[r²SCAN and r²SCAN+rVV10] tetragonal niobium oxide trichloride [P4̄2₁m, #113]: maximum Pockels coefficient r_max = 0.64 pm/V, maximum n³r = 4.68 pm/V, maximum n³r/ε with ε along the applied field = 0.71 pm/V
[r²SCAN] monoclinic Zr₅ScP₆ [C2/m, #12]: unscreened Drude plasma energy = 5.19 eV, smallest principal Drude plasma energy ħω_p = 4.70 eV, energy of the lowest plasmon mode = 18.61 eV, solar absorptance αs (opaque) = 44 %, fraction of daylight transmitted by a 10-nm-thick film = 43 %, width of the hyperbolic region = 0.00 eV
[r²SCAN+SOC] rhombohedral K₅HF₄ [R3̄m, #166]: spin-splitting energy ΔE (VB) = 0.00 meV, valence-band linear Rashba/Dresselhaus spin-splitting coefficient = 0.00 eV Å, spin-orbit-induced spin splitting in the conduction band = 0.00 meV, spin-splitting parameter α of the conduction band = 0.00 eV Å
[r²SCAN with HSE06 band edges] monoclinic Sr₄O₄Se₃ [Pm, #6], S on the O site, 1b (0.67 0.5 0.33), allowed μi giving the lowest defect E_form (remark: further charges may be stable): formation energy (charge +2, Fermi level at VBM) = 2.24 eV, formation energy (charge +1, Fermi level at VBM) = 2.50 eV, formation energy (charge 0, Fermi level at VBM) = 3.34 eV
[r²SCAN+rVV10] Sr3TeS2 [Immm]: conduction-band density-of-states effective mass = 0.84 m0, conduction band effective density of states Nc at 300 K = 1.9e+19 per cm³, splitting between the lowest and second-lowest conduction bands = 0.52 eV, mh* = 0.57 m0, DOS effective mass m*_DOS (holes) = 0.73 m0, valence band effective density of states Nv at 300 K = 1.6e+19 per cm³
[r²SCAN+rVV10] orthorhombic TiCu₂Fr₂Te₄ [C222, #21]: mean Bader charge on francium atoms = 0.76 e, mean Bader charge on copper atoms = 0.17 e, mean Bader charge on titanium atoms = 1.46 e, mean Bader charge on tellurium atoms = -0.83 e
[r²SCAN] tetragonal Bi₂YO₄Br [P4/mmm, #123]: slope of Eg versus pressure = -36.7 meV/GPa, calculated slope of Eg versus the natural logarithm of volume = 2.44 eV, calculated direct-gap volume deformation potential aV = 1.71 eV, bulk modulus B = 66.5 GPa
[r²SCAN+rVV10] triclinic Bi₂AgF₁₂ [P1̄, #2], (101) surface plane: γ_surf = 0.21 J m⁻²
[r²SCAN+rVV10] AlP(111)A/UN₂(111) interface, fit 2: W_sep = 2.18 J m⁻², shortest nearest-neighbor distance across the interface = 1.88 Å, interface dipole Δ = -0.389 eV
[r²SCAN shifted to the HSE06 gap] trigonal NpPdSrO₆ [P3̄1c, #163]: optical absorption edge at 1 μm⁻¹ (direct transitions only) = 3.01 eV, calculated offset of the absorption onset above the band gap = 0.04 eV, optical absorption edge at 10 μm⁻¹ (direct transitions only) = 3.96 eV, coefficient of direct absorption for 589 nm light = 0.00 per μm, maximum theoretical PV efficiency for a 0.5-micrometer-thick absorber (direct absorption only) = 4.1 %
[r²SCAN] InAl3N4 [Pmn21], (120) surface: γ_surf = 2.10 J m⁻²
[r²SCAN] SrMgGe [Pnma]: maximum phonon frequency at Γ (simulation cell) = 252.2 cm-1
[PBEsol] monoclinic GaAl₃InSb₅ [Cm, #8]: calculated E_gap = 0.67 eV
[r²SCAN+rVV10] V₃Sb(110)/SiGe(110) interface (remark: this method failed a lab check: work of separation): W_sep = 4.81 J m⁻²
[rSCAN] rhombohedral CoFe₇ [R3̄m, #166]: density of electronic states g(E) within roughly 0.2 eV on either side of the Fermi level = 0.613 states/eV per atom, near-EF spin polarization = -59.18 %, maximum local spin moment = 2.803 μ_B
[r²SCAN] orthorhombic AlAgP₂S₆ [Fdd2, #43]: EFG Vzz (P) = -0.80 ×10²¹ V/m², asymmetry parameter of the electric field gradient at P = 0.60
[r²SCAN+rVV10 with HSE06 band edges] rhombohedral SnPbTe₂ [R3m, #160], Bi on the Pb site (remark: further charges may be stable): (−1/+1) defect level above the top of the valence band = 0.09 eV, (−1/+1) defect level below the bottom of the conduction band = 0.43 eV
[r²SCAN] tetragonal CdHg₂Ti [P4/mmm, #123]: G-modulus = 29.9 GPa, Young's modulus (Y) = 79.6 GPa, Poisson's ratio σ = 0.33, crystallographic density Dx = 11.6 g/cm³, bulk modulus B = 78.2 GPa, elastic anisotropy (universal index) = 0.69
[r²SCAN+rVV10] monoclinic TbRbCs₂Cl₆ [P2₁/c, #14]: electron effective mass along a direction 4° from the reciprocal axis c* = 2.3 m0, electron effective mass along b = 3.2 m0, effective mass of electrons at an angle of 4° to the crystallographic a axis = 4.7 m0
[r²SCAN] orthorhombic Pb₅Rh₄ [Fmmm, #69]: dNN(Rh–Pb) = 2.74 Å
[r²SCAN] tetragonal Ba₅B₄TeO₁₄ [P4/mnc, #128]: elastic modulus c11 = 106 GPa, elastic modulus c12 = 57.8 GPa, elastic modulus c13 = 53.6 GPa, elastic modulus c33 = 157 GPa, elastic modulus c44 = 30.5 GPa, elastic modulus c66 = 45.4 GPa
[r²SCAN+rVV10] SrZrSb2 [R-3m]: σ_abs/V for a small spherical nanoparticle in water at λ = 400–700 nm = 14 μm²/μm³, σ_abs/V for a small spherical nanoparticle in water at λ = 700–1350 nm = 6.3 μm²/μm³
[r²SCAN with HSE06 band edges] rhombohedral lead zirconate titanate 50/50 [R3m, #160], Co on the Ti site, at the defect's most favorable μ limit (remark: further charges may be stable): formation energy (charge +1, Fermi level at VBM) = 0.94 eV, formation energy (charge 0, Fermi level at VBM) = 1.47 eV, formation energy (charge -1, Fermi level at VBM) = 2.35 eV, formation energy (charge -2, Fermi level at VBM) = 4.33 eV
[r²SCAN] TiW [P4/nmm]: net spin moment = 0.36 μB per atom
[r²SCAN] Y2Ga5 [C2/m]: G-modulus = 57.5 GPa, Young's modulus (Y) = 140 GPa, Poisson's ratio σ = 0.21, crystallographic density Dx = 6.22 g/cm³, bulk modulus B = 80.6 GPa, elastic anisotropy (universal index) = 0.16
[r²SCAN] NaCl-type yttrium monoarsenide: mean vibrational wavenumber of the Y sublattice = 144 cm-1, mean vibrational wavenumber of the As sublattice = 160 cm-1
[r²SCAN+rVV10] C18H4I4N4S4 [P-1], at 6 GPa: volume per atom = 12.6 Å^3/atom
[r²SCAN] orthorhombic AlGaCoFe [Pmmm, #47]: unscreened Drude plasma energy = 4.21 eV, smallest principal Drude plasma energy ħω_p = 3.95 eV, energy of the lowest plasmon mode = 18.97 eV, solar absorptance αs (opaque) = 48 %, fraction of daylight transmitted by a 10-nm-thick film = 31 %, width of the hyperbolic region = 0.00 eV
[r²SCAN] ScTi4N5 [C2/m]: bulk modulus = 275 GPa
[r²SCAN+rVV10] Rb3GePSe7 [P-1]: G-modulus = 8.2 GPa, Young's modulus (Y) = 21.0 GPa, Poisson's ratio σ = 0.28, crystallographic density Dx = 4.00 g/cm³, bulk modulus B = 16.0 GPa, elastic anisotropy (universal index) = 0.92
[HSE06] CrSeBr, S substituting for Se in a sheet, 1 in 12: calculated max. energy gap near EF = 1.218 eV, calculated gap between the highest occupied and lowest unoccupied levels = 1.218 eV, net magnetic moment of the simulation cell (spin only) = 36 μ_B, maximum local spin moment = 3.106 μ_B
[r²SCAN] rhombohedral ZnNi₄ [R3̄m, #166]: volume per atom = 11.0 Å^3/atom